Ba2SrCa6 (C2/m) was studied in r2SCAN, where its magnetization equals 0.030 T and its spin polarisation at the Fermi level equals -9 %.